Calculated properties

Compound; Symmetry; Case; Theory; Remark; Result
rhombohedral ScZrP₂; R3̄m, No. 166; -; WC; -; "near-Fermi-level density of states (DOS, window half-width ≈ 0.2 eV) 0.391 states/eV per atom; average band velocity magnitude at E_F 6.167 10⁵ m/s"
monoclinic ordered Hf₀.₂₅Zr₀.₂₅Ti₀.₅Si; Pm, No. 6; -; r2SCAN+SOC; -; near-Fermi-level density of states (DOS, window half-width ≈ 0.2 eV) 0.252 states/eV per atom
Nb2W3; R-3m; -; r2SCAN+rVV10; -; near-Fermi-level density of states (DOS, window half-width ≈ 0.2 eV) 0.483 states/eV per atom
PtIrNi2Si2; P3m1; -; AM05; doubtful: it relaxed to a cell whose proportions differ from the given one's by over 8%; near-Fermi-level density of states (DOS, window half-width ≈ 0.2 eV) 0.430 states/eV per atom
tetragonal TaCo₂B₂; I4/mmm, No. 139; -; HSE06; -; "near-Fermi-level density of states (DOS, window half-width ≈ 0.2 eV) 0.327 states/eV per atom; Voigt–Reuss–Hill shear modulus 216.4 GPa; Young's modulus E in the Hill approximation 530.8 GPa; C11 547.9 GPa; C12 222.3 GPa; C13 195.2 GPa"
hexagonal VAg₂; P6/mmm, No. 191; -; PBEsol+SOC; "not the ground state; doubtful"; near-Fermi-level density of states (DOS, window half-width ≈ 0.2 eV) 0.675 states/eV per atom
orthorhombic ruthenium monosilicide; Pnma, No. 62; on the lattice of PtSi; rVV10; -; near-Fermi-level density of states (DOS, window half-width ≈ 0.2 eV) 0.929 states/eV per atom
Y2Pd3ZnSi4; P-4m2; -; HISS; -; near-Fermi-level density of states (DOS, window half-width ≈ 0.2 eV) 0.230 states/eV per atom
orthorhombic Co₃Pd₄Ni; Pmm2, No. 25; +1% uniaxial strain along [010]; LDA; -; "near-Fermi-level density of states (DOS, window half-width ≈ 0.2 eV) 1.268 states/eV per atom; spin polarisation in the vicinity of the Fermi level -77.25 %; maximum local spin moment 1.864 μ_B"
ZrTa3Al2; Fmm2; on the lattice of ZrTa3Ga2; WC; -; near-Fermi-level density of states (DOS, window half-width ≈ 0.2 eV) 0.481 states/eV per atom
tetragonal Np₂Ni₂In; P4/mbm, No. 127; -; PBEsol+SOC; not the ground state; "near-Fermi-level density of states (DOS, window half-width ≈ 0.2 eV) 2.523 states/eV per atom; maximum local spin moment 2.979 μ_B; largest orbital moment magnitude on any atom 2.920 μ_B"
hexagonal TiVC₂; P6₃/mmc, No. 194; -; HSE06; -; near-Fermi-level density of states (DOS, window half-width ≈ 0.2 eV) 0.499 states/eV per atom